In_Si at the CoSi(001)/Si(001) interface, 0.67 x 10^14 cm^-2 | r2SCAN meta-GGA (remark: an idealized interface; this method failed its lab check) | n-SBH shift relative to the undoped interface 0.10 eV